Calculated properties

## Y$_{4}$SbTe$_{3}$ [No. 65]
r2SCAN+rVV10 results
density of states at the Fermi level: 0.48 per eV per atom